ordered Cs1.5K0.5NpTe3 (space group No. 12) was studied in r²SCAN+rVV10, where its electron effective mass mn* (density of states) equals 11 m0, its conduction-band effective DOS at 300 K equals 9.1e+20 cm⁻³, its energy difference from the first conduction band to the next with the same spin equals 0.00 eV, its effective mass of holes equals 3.3 m0, its m*_DOS,h equals 2.4 m0 and its effective DOS Nv (T = 300 K) equals 9.3e+19 cm⁻³.

Within r²SCAN, B2 AlRh is found to have an αV/3 at 100 K of 4.2 10⁻⁶/K, an αV/3 at 200 K of 7.5 10⁻⁶/K, an αV/3 at 300 K of 8.6 10⁻⁶/K, an αV/3 at 400 K of 9.1 10⁻⁶/K, an αV/3 at 500 K of 9.3 10⁻⁶/K and an αV/3 at 700 K of 9.6 10⁻⁶/K.

Sc6PdGa2 (space group Immm) was studied in r²SCAN, where its number of 3d electrons per scandium atom in filled states equals 1.8, its mean energy of the filled scandium 3d states measured from the Fermi level equals -1.07 eV, its number of 4d electrons per palladium atom in filled states equals 9.2, its mean energy of the filled palladium 4d states measured from the Fermi level equals -3.32 eV, its number of 4s electrons per gallium atom in filled states equals 1.2 and its mean energy of the filled gallium 4s states measured from the Fermi level equals -6.31 eV.

Ca7FeNb8F48 (space group P-1) was studied in r²SCAN, where its formation energy equals -3.5 eV atom⁻¹.

Within r²SCAN+U, Ca2O6TaV (space group No. 14) is found to have an average QTAIM charge of Ca of 1.60 e, an average QTAIM charge of Ta of 2.97 e, an average QTAIM charge of V of 1.98 e and an average QTAIM charge of O of -1.36 e.

Within r²SCAN+rVV10, amorphous Si0.618B0.326C0.056:H (11 at.% H, mass density 2.268 g cm⁻³) (remark: a learned potential made the glass) is found to have a pressure P of -0.4 GPa.

AlNb2Pd9 (space group No. 123) was studied in r²SCAN, where its ρλ figure of merit along the worst transport axis equals 28.4 ×10⁻¹⁶ Ω m² and its charge-current spin polarization Pj equals 18 %.

CrIrLaO6 (space group No. 163) was studied in HSE06, where its calculated minimum vertical gap between the valence and conduction bands equals 1.51 eV.

HgK4Sb2 (space group No. 166) was studied in r²SCAN+rVV10 shifted to the HSE06 gap, where its ordinary refractive index at 589 nm equals 2.50 and its nc(589 nm) equals 4.36.

cubic NbC(100) grown on cubic NbN(100), coincidence cell 2 was studied in r²SCAN+rVV10, where its work of separation (WoS) equals 1.54 J/m^2, its closest atomic contact across the interface equals 2.09 Å and its interfacial contact potential equals 0.624 eV.

La2Y2Au3 (space group I213) was studied in r²SCAN, where its real part of the relative permittivity at 633 nm equals -13 and its ε2 at 633 nm equals 17.

C10H10Cl2CdN6O2 (space group P-1) (-1.2% biaxial strain in the (001) plane) was studied in r²SCANh, where its calculated Eg equals 3.7 eV.

Within r²SCAN, CaMn3O6 (space group No. 146) is found to have a lowest zone-center optical phonon frequency (negative if imaginary) of 184.8 cm⁻¹.

Within r²SCAN, Ba2O5Sc2 (space group No. 55) is found to have a compression modulus of 108 GPa.

Al2MgO4 spinel ((110) biaxial strain, ε = -1.5%) was studied in r²SCAN (remark: doubtful: two programs disagree under PBEsol), where its hole conductivity effective mass (directional harmonic mean) equals 1.871 m0.

Within TPSS, cubic O3PbTi (space group No. 221) is found to have a median energy of optical transitions of 5.052 eV.

Within r²SCAN, BrP7Sr2 (space group No. 11) is found to have an electron effective mass mn* (density of states) of 1.2 m0, a conduction-band effective DOS at 300 K of 3.1e+19 cm⁻³, a CB1–CB2 separation of 0.00 eV, an effective mass of holes of 0.68 m0, a m*_DOS,h of 2.1 m0 and an effective DOS Nv (T = 300 K) of 7.4e+19 cm⁻³.

Within r²SCAN+U, CsO5PV (space group No. 19) is found to have a ∂Eg/∂p of 10.2 meV/GPa, a calculated ∂Eg/∂(ln V) of -0.28 eV, a calculated hydrostatic deformation potential of the lowest direct gap (dE/d ln V) of -0.25 eV, a logarithmic volume derivative of the magnetic moment of 0.06 and a bulk modulus of 27.7 GPa.

Within r²SCAN, AlB2 (space group No. 191) (remark: metallic, and in good metals electrons carry most of the heat) is found to have an electronic thermal conductivity κe at 300 K estimated using the Wiedemann-Franz law of 180 W/mK, a B/G of 1.55, a longitudinal wave velocity of 10.6 km/s, a shear sound velocity of 6.27 km/s, an average sound speed v_avg of 6.95 km/s, a θD of 1015 K and a minimal lattice thermal conductivity (k_min) of 3.1 W/mK.

Within r²SCAN, Ti2Mn3Si4 (space group Cmce) is found to have a logarithmic volume derivative of the magnetic moment of 3.38 and a bulk modulus of 132 GPa.

Ca2P2Se6 (space group P21/c) was studied in r²SCAN, where its electron effective mass equals 1.50 m0.

Within r²SCAN+rVV10, hexagonal Ti(0001) grown on cubic HfW2(111) is found to have a work of separation (WoS) of 5.77 J/m^2, a closest atomic contact across the interface of 2.59 Å and an interfacial contact potential of -0.49 eV.

Within r²SCAN, AgHfSc2 (space group No. 123) is found to have a reflectance trough wavelength of 400 nm and a dip reflectivity R_dip of 46 %.

Within r²SCAN+rVV10, P41212 Ti5Si4(001) on I4/mcm TiSb2(110) is found to have a work of separation (WoS) of 2.72 J/m^2, a closest atomic contact across the interface of 2.50 Å and an interfacial contact potential of -1.17 eV.